DFT results

Formula; Space group; Method; Result
KReF6; R-3m; SevenNet-0 (machine-learned potential); "unit cell volume (hexagonal axes) 396.0 Å³; number of atoms in the cell 24; volume per atom 16.50 Å³"
Sc3Co6CdIn2; C2/m; PET-OMat-S (machine-learned potential); "conventional cell volume 358.8 Å³; number of formula units Z 2"
CaSi4O9; P321; r²SCAN; "volume of the conventional unit cell 456.1 Å³; number of atoms in the cell 42"
Ac6Zn4O13; Cm; r2SCAN+U; unit-cell volume (Z = 2) 681.3 Å³
Hf2Ge; I4/mcm; OFR2; volume of the conventional unit cell (12 atoms) 225.6 Å³
LiSrPO4; P31c; r²SCAN; "volume of the unit cell 529.2 Å³; number of formula units Z 6"
Ba2PtAl; R3m; MACE-MPA-0 (machine-learned potential); volume of the unit cell (hexagonal axes, 12 atoms) 481.7 Å³
La4BiSe2S; Fmmm; SevenNet-l3i5 (machine-learned potential); "volume of the conventional unit cell 1912 Å³; number of formula units Z 8"
La2CrO6; I-42m; GGA-PBEsol; "conventional cell volume (Z = 2) 278.7 Å³; volume per atom 15.49 Å³"
Zn3Sc3N5; P6_3/mmc; r²SCAN; "unit cell volume (22 atoms) 250.4 Å³; volume per atom 11.38 Å³"
PtNi3Ge2Si2; Pm; PET-OMat-S (machine-learned potential); "conventional cell volume (Z = 1) 110.0 Å³; volume per atom 13.75 Å³"
SrCaAgAs; F-43m; r²SCAN; "unit cell volume 417.3 Å³; number of formula units Z 4"
Sc5SeS4; Immm; r²SCAN; "cell volume 364.1 Å³; number of formula units Z 2"
Mg2Pb6Te5SSe2; P1; GGA-PBEsol; "volume of the conventional unit cell 470.9 Å³; number of atoms in the cell 16"
TiBeC; P6_3/mmc; r²SCAN; unit cell volume (6 atoms) 51.78 Å³
RaBeO2; Cmce; r²SCAN; "volume of the conventional unit cell 447.4 Å³; number of formula units Z 8"